cubic TiN(100)/4H SiC(10-10) by r2SCAN+rVV10 -> minimum interfacial distance 1.80 Å, interface dipole potential -2.09 eV
hexagonal TaSi$_{2}$(0001)/rhombohedral ZnSnF$_{6}$(01-12) by r2SCAN+rVV10 -> minimum interfacial distance 1.78 Å, interface dipole potential -1.76 eV
cubic TaIr$_{3}$(100)/cubic SrTiO$_{3}$(100) by r2SCAN+rVV10 -> minimum interfacial distance 2.07 Å, interface dipole potential 0.93 eV
tetragonal MoSi$_{2}$(001)/tetragonal XeIF$_{7}$(001) by r2SCAN+rVV10 -> minimum interfacial distance 1.60 Å, interface dipole potential -2.59 eV
orthorhombic Y$_{3}$Ge$_{4}$(001)/trigonal CaMg$_{2}$As$_{2}$(0001) by r2SCAN+rVV10 -> minimum interfacial distance 2.66 Å, interface dipole potential -0.0493 eV
hexagonal Ti(10-10)/hexagonal BeO(11-20) by r2SCAN+rVV10 -> minimum interfacial distance 2.06 Å, interface dipole potential 0.663 eV
bcc Nb(110)/rhombohedral LiTaO$_{3}$(11-20) by r2SCAN+rVV10 -> minimum interfacial distance 2.08 Å, interface dipole potential 0.57 eV
I41md NbP(001) on P42/mnm ZnF2(100) by r2SCAN+rVV10 -> minimum interfacial distance 2.10 Å
hexagonal WN(0001)/thortveitite-type In$_{2}$Si$_{2}$O$_{7}$(110) by r2SCAN+rVV10 -> minimum interfacial distance 2.07 Å, interface dipole potential 0.99 eV
tetragonal Ti$_{2}$N(210)/rhombohedral CuAlO$_{2}$(01-12) by r2SCAN+rVV10 -> minimum interfacial distance 2.03 Å, interface dipole potential 0.232 eV
Pm-3m VIr3(100) on P4/nmm BiOCl(001) by r2SCAN+rVV10 -> minimum interfacial distance 2.39 Å, interface dipole potential 0.0941 eV
orthorhombic ZrPtGe(100)/C15 YPt$_{2}$(100) by r2SCAN+rVV10 -> minimum interfacial distance 2.45 Å
hexagonal WB$_{2}$(0001)/tetragonal CuAlSe$_{2}$(110) by r2SCAN+rVV10 -> minimum interfacial distance 2.52 Å, interface dipole potential 0.725 eV
orthorhombic FeAl$_{6}$(111)/orthorhombic Ba$_{2}$ZnSb$_{2}$(010) by r2SCAN+rVV10 -> minimum interfacial distance 2.81 Å, interface dipole potential 1.91 eV
orthorhombic LaRh(010)/orthorhombic Ca$_{2}$SnO$_{4}$(010) by r2SCAN+rVV10 -> minimum interfacial distance 2.24 Å, interface dipole potential -1.71 eV
Fm-3m ZrN(100) on Fm-3m BaS(100), fit 2 by r2SCAN+rVV10 -> minimum interfacial distance 2.91 Å, interface dipole potential 0.189 eV